{"compound": "chalcopyrite ZnSiSb2", "method": "TASK", "computed E_g^dir − E_g (TASK) [eV]": 0.16}